According to DFT-r2SCAN, Sc4Pd2AgGa in R-3m has a permittivity at 633 nm (ε1) of -2.1 and a permittivity at 633 nm (ε2) of 7.5.
According to DFT-PBEsol, ZrTiAg in I4mm has a bulk modulus of 118 GPa.
At the DFT-r2SCAN level, a-Al₂O₃ with a largely disordered Tl₃Ti metal gate (remark: a learned potential made the glass; this method failed its lab check) shows an effective work function of 3.740 eV.
According to DFT-r2SCAN, a (111)-oriented surface of ZnRh₂O₄ (zinc rhodium oxide) in Fd3̄m (remark: may be polar) has a surface energy of 1.82 J/m².
According to DFT-HSE06, CaCr₂S₄ in P2/m (spiral magnetic structure, 120° turn angle) has a computed band gap of 2.09 eV.
At the r2SCAN+U+rVV10 level, NaTl₂VBr₆ in R3̄ shows a formation energy of -1.15 eV per atom.
At the DFT-PBEsol level, Ba₂CaTaO₆ in C2/m (-1% equibiaxial strain in (001)) shows a computed band gap of 0.00 eV.
At the DFT-r2SCAN level, SbBO₃ in Cc shows a powder d of 4.54 pm/V, a largest d with pump and harmonic polarised alike of 6.41 pm/V and a Miller ratio of 0.264 pm/V.
At the DFT-r2SCAN level, ordered Hf₀.₅Ti₀.₅Ir in Pmmm (3/3 superlattice) shows a mean distance from Ti to its 12 nearest neighbours of 2.808 Å.
According to r2SCAN+rVV10, Rb₃Ca₂PaS₆ in C2/m has an energy above hull of 0.0 meV/atom, a cohesive energy of 4.69 eV/atom, a density of 3.81 g/cm³ and a formation energy with spin-orbit coupling of -2.007 eV/atom.
According to DFT-HSE06, AuPd₂Al₄ in Cmmm has a computed band gap of 0.00 eV.
According to MS2, BiAlCl₆ in R3̄ has a computed smallest direct gap of 3.684 eV.
According to DFT-r2SCAN, Ca₂ScPt₇Ge₃ in I4̄m2 has an absorption of a small sphere in water (400 to 700 nm) of 16 μm²/μm³ and an absorption of a small sphere in water (700 to 1350 nm) of 4.1 μm²/μm³.
At the r2SCAN+rVV10 level, PbF₂ (111) (Fm3̄m)/RbLaS₂ (0001) (R3̄m) shows a work of separation of 0.29 J/m², a shortest distance across of 3.03 Å and an interface dipole of 0.89 eV.
According to r2SCAN+rVV10, MgScSbO₅ in P1̄ has a net magnetic moment of 0.00 μB per atom.
At the DFT-r2SCAN level, ordered Ba₀.₅Sr₀.₅GaGe in P6₃/mmc shows a superconducting temperature at other mu star (0.10) of 7.7 K and a superconducting temperature at other mu star (0.16) of 5.5 K.
At the PET-MAD-S 1.6 (machine-learned potential) level, ordered LiCuSe₀.₅Te₀.₅ in P6̄m2 shows a shear modulus (Hill average) of 10.80 GPa, a Young's modulus (Hill average) of 29.98 GPa, an elastic constant C11 of 111.2 GPa, an elastic constant C12 of 89.20 GPa, an elastic constant C13 of 13.78 GPa and an elastic constant C33 of 40.57 GPa.
According to DFT (LDA), KRuF₂Cl₂ in P4/mmm has a density of states within about 0.2 eV of the Fermi level of 0.603 states/eV per atom, a spin polarisation near the Fermi level of -53.24 % and a largest spin moment on one atom of 0.804 μB.
According to HSE06 with spin–orbit coupling, p-type transport in ordered ZnGe₀.₅Si₀.₅N₂ in I4̄ has a Seebeck coefficient at 600 K (doping 1e+18 per cm³) of 829 μV/K, a Seebeck coefficient at 600 K (doping 1e+19 per cm³) of 631 μV/K, a Seebeck coefficient at 600 K (doping 1e+20 per cm³) of 433 μV/K and a Seebeck coefficient at 600 K (doping 1e+21 per cm³) of 238 μV/K.
According to DFT-HSE06, Al4P3As in I-42m (+2.4% uniaxial strain along [001], other dimensions held) has a computed smallest direct gap of 2.310 eV.
At the r2SCAN+rVV10 level, C₁₃H₁₀N₂O in P2₁ shows a formation energy of -0.10 eV per atom.
According to MS-PBEl, PtMoO₄ in P1̄ (remark: doubtful: it includes the strain energy of another functional's geometry) has an energy relative to the P2/c order of 0.93 meV/atom.
At the DFT-r2SCAN level, RaPbSi₂O₆ in Cmcm (T = 300 K) shows an isochoric heat capacity of 1.82 MJ/(m³ K).
At the DFT-HSE06 level, substitutional Cu on the Ge site in phenacite-type germanium nitride (on 1 of 18 sublattice sites) shows a computed widest gap near the Fermi level of 1.680 eV, a net spin moment of the cell of 3 μB, a largest spin moment on one atom of 0.864 μB and a computed gap between filled and empty levels of 0.932 eV.